Calculated properties

Task: estimate the r²SCAN+D3(BJ) result for an isolated sheet of PtTe (space group R-3m) (thickness of 4 layers).
Answer: cleavage energy Ecl 0.77 J m-2